DFT results

1. hexagonal Ti6BP2 (space group P-62m): r2SCAN meta-GGA resistivity times mean free path along worst axis 77.1 ×10⁻¹⁶ Ω m²
2. RbHfF5 (space group Cmce), F vacancy, site 16g at 0.14 0.21 0.29: r2SCAN with HSE06 band edges zero phonon line (hole capture at charge 0) 6.88 eV, relaxation energy (hole capture at charge 0) 2.17 eV, mean phonon energy (hole capture at charge 0) 42 meV, lower bound on the Huang Rhys factor (hole capture at charge 0) 52.2, classical barrier to nonradiative capture (hole capture at charge 0) 2.55 eV, emission peak if radiative (hole capture at charge 0) 4.71 eV